- SrPtRhO6 (strontium platinum rhodium oxide) (space group #149): r2SCAN + spin-orbit coupling magnetic anisotropy constant 8.74 MJ/m³, magnetic anisotropy energy 6.8 meV per magnetic atom
- Sc8FeAl2 intermetallic (space group #12): r2SCAN + spin-orbit coupling magnetic anisotropy constant 0.036 MJ/m³, magnetic anisotropy energy 0.053 meV per magnetic atom
- Ca3IrO6 (space group R-3): r2SCAN + spin-orbit coupling magnetic anisotropy constant 6.69 MJ/m³, magnetic anisotropy energy 5.8 meV per magnetic atom